Simulation summary

[r2SCAN+rVV10] hexagonal CdS(10-10)/SnO2(110) interface (remark: this method missed its lab check): valence offset (film less substrate) = 0.89 eV, conduction offset (film less substrate) = 0.71 eV
[r2SCAN+rVV10 with dielectric-dependent hybrid r2SCAN band edges] AlInAs2(100) [zincblende (110)]/InP(110) interface (remark: not checked against measurements): valence offset (film less substrate) = 0.22 eV, conduction offset (film less substrate) = 0.28 eV
[r2SCAN+rVV10 with HSE06 band edges] Pnma CaMnO3(100) on Pm-3m Sr3BiN(110): valence offset (film less substrate) = -2.09 eV, conduction offset (film less substrate) = -0.901 eV
[r2SCAN+rVV10 with HSE06 band edges] NaBr(100)/CuCrO2(1-102) interface: valence offset (film less substrate) = -1.62 eV, conduction offset (film less substrate) = 0.461 eV
[r2SCAN+rVV10 with HSE06 band edges] HoNiSb(110)/SrTiO3(110) interface (remark: 4f levels left out): valence offset (film less substrate) = 3.15 eV, conduction offset (film less substrate) = 0.228 eV
[r2SCAN+rVV10 with HSE06 band edges] SrF2(111)/ZnSe(111)A interface, lattice match 2: valence offset (film less substrate) = -5.03 eV, conduction offset (film less substrate) = 1.70 eV
[r2SCAN+rVV10 with HSE06 band edges] Zn2SnO4(101) [spinel (111)]/hexagonal MoS2(0001) interface: valence offset (film less substrate) = -0.168 eV, conduction offset (film less substrate) = 1.20 eV
[r2SCAN+rVV10 with HSE06 band edges] ZrS3(001)/InGaAs2(100) [zincblende (110)] interface: valence offset (film less substrate) = -1.67 eV, conduction offset (film less substrate) = -0.263 eV
[r2SCAN+rVV10 with HSE06 band edges] cubic CuI(110)/CaPtO3(110) interface: valence offset (film less substrate) = 0.757 eV, conduction offset (film less substrate) = 0.204 eV
[r2SCAN+rVV10 with HSE06 band edges] GaP(110)/AlSb(110) interface: valence offset (film less substrate) = -0.50 eV, conduction offset (film less substrate) = 0.16 eV
[r2SCAN+rVV10 with HSE06 band edges] FeF2(101)/NiF2(101) interface: valence offset (film less substrate) = 2.40 eV, conduction offset (film less substrate) = 0.124 eV
[r2SCAN+rVV10 with HSE06 band edges] R-3m Ba3Nb2O8(0001) on R-3m CdCl2(0001): valence offset (film less substrate) = 3.29 eV, conduction offset (film less substrate) = 4.62 eV
[r2SCAN+rVV10 with HSE06 band edges] NiO(100)/KYS2(10-14) interface: valence offset (film less substrate) = 0.149 eV, conduction offset (film less substrate) = 1.52 eV
[r2SCAN+rVV10 with HSE06 band edges] cubic HfO2(110)/YF3(010) interface: valence offset (film less substrate) = 3.34 eV, conduction offset (film less substrate) = -1.55 eV
[r2SCAN+rVV10 with HSE06 band edges] KCl(100)/TmNiSb(100) interface (remark: 4f levels left out): valence offset (film less substrate) = -5.79 eV, conduction offset (film less substrate) = 0.419 eV
[r2SCAN+rVV10 with HSE06 band edges] HfO2(010) (Pbca)/TaON(100) interface: valence offset (film less substrate) = -1.57 eV, conduction offset (film less substrate) = 1.36 eV
[r2SCAN+rVV10 with HSE06 band edges] P41212 SiO2(100) on F-43m ZnSe(110): valence offset (film less substrate) = -2.35 eV, conduction offset (film less substrate) = 2.86 eV
[r2SCAN+rVV10 with HSE06 band edges] SrTiO3(100)/ZnAs2(100) interface: valence offset (film less substrate) = -2.98 eV, conduction offset (film less substrate) = -0.52 eV
[r2SCAN+rVV10 with HSE06 band edges] BAs(110)/BeS(110) interface: valence offset (film less substrate) = 2.56 eV
[r2SCAN+rVV10 with HSE06 band edges] P4/n SrBr2(001) on I-42d AgAlS2(101): valence offset (film less substrate) = -1.04 eV, conduction offset (film less substrate) = 1.28 eV
[r2SCAN+rVV10 with HSE06 band edges] ZrS2(0001)/SrMg2Bi2(0001) interface: valence offset (film less substrate) = -1.80 eV, conduction offset (film less substrate) = -0.698 eV
[r2SCAN+rVV10 with HSE06 band edges] I-4 ZnAl2Se4(100) on Cm InGa3N4(010) [wurtzite (11-20)]: valence offset (film less substrate) = -0.657 eV, conduction offset (film less substrate) = 0.385 eV
[r2SCAN+rVV10 with HSE06 band edges] K3P(0001)/MgAl2O4(111) interface, lattice match 2: valence offset (film less substrate) = 1.26 eV, conduction offset (film less substrate) = -5.14 eV
[r2SCAN+rVV10 with HSE06 band edges] Cu2MgSiS4(110)/trigonal La2O3(0001) interface: valence offset (film less substrate) = 1.66 eV, conduction offset (film less substrate) = -0.506 eV
[r2SCAN+rVV10 with HSE06 band edges] Cs2HgO2(001)/HgCdO2(11-1) interface: valence offset (film less substrate) = 1.06 eV, conduction offset (film less substrate) = 2.62 eV
[r2SCAN+rVV10 with HSE06 band edges] ZnF2(110)/ZrSiO4(100) interface: valence offset (film less substrate) = -0.44 eV, conduction offset (film less substrate) = -0.77 eV
[r2SCAN+rVV10 with HSE06 band edges] AcCl3(10-10)/TeO2(100) interface: valence offset (film less substrate) = -0.203 eV, conduction offset (film less substrate) = 1.95 eV
[r2SCAN+rVV10 with HSE06 band edges] AgAlS2(103)/ZnSnF6(01-12) interface: valence offset (film less substrate) = 4.51 eV, conduction offset (film less substrate) = 1.37 eV
[r2SCAN+rVV10 with HSE06 band edges] Cu2ZnSiTe4(001)/BaMg2Bi2(0001) interface: valence offset (film less substrate) = -0.749 eV, conduction offset (film less substrate) = -0.441 eV
[r2SCAN+rVV10 with HSE06 band edges] Ag4SiO4(111)/CaGeN2(100) interface: valence offset (film less substrate) = -0.86 eV, conduction offset (film less substrate) = -3.08 eV
[r2SCAN+rVV10] CdSiAs2(110)/ZnGeAs2(110) interface (remark: not checked against measurements): valence offset (film less substrate) = -0.30 eV, conduction offset (film less substrate) = 0.22 eV
[r2SCAN+rVV10 with HSE06 band edges] P63/mmc BN(0001) on Pnma SrCO3(100): valence offset (film less substrate) = 0.640 eV, conduction offset (film less substrate) = -0.245 eV